Calculated properties

Au2 Ge1 Hg1 S2 Se2 (C2)
functional: HSE06
cell volume: 481.4 Å³
number of atoms in the cell: 16

SbSiTe3 (R-3)
functional: r2SCAN
cell volume (hexagonal axes, Z = 6): 1025 Å³

ordered Ge0.5Si0.5O2 (P-3m1)
functional: PBE
cell volume: 230.8 Å³
number of atoms in the cell: 12

B1 In1 N2 (Amm2)
functional: rVV10
cell volume: 325.6 Å³
number of atoms in the cell: 24

YZr2In (Cmcm)
functional: r2SCAN
cell volume (16 atoms): 416.2 Å³

Ni7 Pt1 (Cmmm)
functional: MEAM (force field)
cell volume: 183.1 Å³
number of formula units Z: 2

Ru1 Si1 Ta1 (Pnma)
functional: PBEsol
cell volume: 173.3 Å³
number of atoms in the cell: 12

Bi2CuMnSe5 (Cmc21)
functional: r2SCAN+rVV10
cell volume: 856.4 Å³
number of atoms in the cell: 36

perovskite NaCoF3
functional: r2SCAN+U
cell volume: 234.2 Å³
number of atoms in the cell: 20

GdCoC2 (Cc)
functional: PBEsol
cell volume: 191.0 Å³
number of atoms in the cell: 16

Nb4AlC3 MAX phase
functional: r2SCAN
cell volume: 207.4 Å³
number of atoms in the cell: 16
volume per atom: 12.96 Å³

Rh2 Y1 Zn2 (P4/mbm)
functional: MACE-MPA-0 (machine-learned potential)
cell volume (10 atoms): 163.5 Å³